Calculated properties

crystal; space group; theory; result
α-cristobalite SiO2; P41212; non-SCC DFTB (tight binding); "conventional cell volume 162.2 Å³; number of atoms in the cell 12"
SrZn2P2; P-3m1; AM05; unit-cell volume (Z = 1) 100.2 Å³
Mn2As2O7; C2/m; r2SCAN+rVV10; unit-cell volume (Z = 2) 274.1 Å³
Zr5Pb3; P6_3/mcm; revPBE; conventional cell volume (16 atoms) 387.4 Å³